First-principles data

With r2SCAN, we obtain for MgCu4In in F-43m a phonon contribution to the Helmholtz free energy (T = 50 K) of 29 meV per atom, a phonon contribution to the Helmholtz free energy (T = 100 K) of 25 meV per atom, a phonon contribution to the Helmholtz free energy (T = 200 K) of 5 meV per atom, a phonon contribution to the Helmholtz free energy (T = 298 K) of -26 meV per atom, a phonon contribution to the Helmholtz free energy (T = 600 K) of -164 meV per atom and a phonon contribution to the Helmholtz free energy (T = 1000 K) of -407 meV per atom.
Calculations on InGaVF6 in P312 with r²SCAN+U yield a phonon contribution to the Helmholtz free energy (T = 50 K) of 47 meV per atom, a phonon contribution to the Helmholtz free energy (T = 100 K) of 43 meV per atom, a phonon contribution to the Helmholtz free energy (T = 200 K) of 28 meV per atom, a phonon contribution to the Helmholtz free energy (T = 298 K) of 3 meV per atom, a phonon contribution to the Helmholtz free energy (T = 600 K) of -113 meV per atom and a phonon contribution to the Helmholtz free energy (T = 1000 K) of -323 meV per atom.
With r²SCAN+U, we obtain for Cu2CoO3 in Pmmn a phonon contribution to the Helmholtz free energy (T = 50 K) of 57 meV per atom, a phonon contribution to the Helmholtz free energy (T = 100 K) of 55 meV per atom, a phonon contribution to the Helmholtz free energy (T = 200 K) of 45 meV per atom, a phonon contribution to the Helmholtz free energy (T = 298 K) of 26 meV per atom, a phonon contribution to the Helmholtz free energy (T = 600 K) of -68 meV per atom and a phonon contribution to the Helmholtz free energy (T = 1000 K) of -251 meV per atom.
Calculations on Nb3O7F in Cm with r2SCAN yield a phonon contribution to the Helmholtz free energy (T = 50 K) of 71 meV per atom, a phonon contribution to the Helmholtz free energy (T = 100 K) of 69 meV per atom, a phonon contribution to the Helmholtz free energy (T = 200 K) of 61 meV per atom, a phonon contribution to the Helmholtz free energy (T = 298 K) of 46 meV per atom, a phonon contribution to the Helmholtz free energy (T = 600 K) of -36 meV per atom and a phonon contribution to the Helmholtz free energy (T = 1000 K) of -200 meV per atom.
Calculations on Hg2Ge2AsP3 in C2 with r2SCAN yield a phonon contribution to the Helmholtz free energy (T = 50 K) of 35 meV per atom, a phonon contribution to the Helmholtz free energy (T = 100 K) of 29 meV per atom, a phonon contribution to the Helmholtz free energy (T = 298 K) of -23 meV per atom, a phonon contribution to the Helmholtz free energy (T = 600 K) of -160 meV per atom and a phonon contribution to the Helmholtz free energy (T = 1000 K) of -400 meV per atom.
Calculations on Gd7LuO12 in I212121 with r2SCAN yield a phonon contribution to the Helmholtz free energy (T = 50 K) of 54 meV per atom, a phonon contribution to the Helmholtz free energy (T = 100 K) of 52 meV per atom, a phonon contribution to the Helmholtz free energy (T = 200 K) of 40 meV per atom, a phonon contribution to the Helmholtz free energy (T = 298 K) of 20 meV per atom, a phonon contribution to the Helmholtz free energy (T = 600 K) of -79 meV per atom and a phonon contribution to the Helmholtz free energy (T = 1000 K) of -269 meV per atom.
Calculations on HgAsP in P3m1 with r²SCAN+rVV10 yield a phonon contribution to the Helmholtz free energy (T = 50 K) of 25 meV per atom, a phonon contribution to the Helmholtz free energy (T = 100 K) of 15 meV per atom, a phonon contribution to the Helmholtz free energy (T = 200 K) of -18 meV per atom, a phonon contribution to the Helmholtz free energy (T = 298 K) of -62 meV per atom, a phonon contribution to the Helmholtz free energy (T = 600 K) of -238 meV per atom and a phonon contribution to the Helmholtz free energy (T = 1000 K) of -530 meV per atom.
Calculations on tavorite LiV(PO4)F with r²SCAN+U yield a phonon contribution to the Helmholtz free energy (T = 50 K) of 85 meV per atom, a phonon contribution to the Helmholtz free energy (T = 100 K) of 84 meV per atom, a phonon contribution to the Helmholtz free energy (T = 200 K) of 78 meV per atom, a phonon contribution to the Helmholtz free energy (T = 298 K) of 65 meV per atom, a phonon contribution to the Helmholtz free energy (T = 600 K) of -8 meV per atom and a phonon contribution to the Helmholtz free energy (T = 1000 K) of -156 meV per atom.